titanium sulfide TiS2 in Cmce, temperature: 600, bands: hse06, doping: 21
functional: Boltzmann transport in two models of scattering (r2SCAN's bands fitted to HSE06's, with spin-orbit coupling)
two-signed Seebeck coefficient at 600 K: 0.0 μV K⁻¹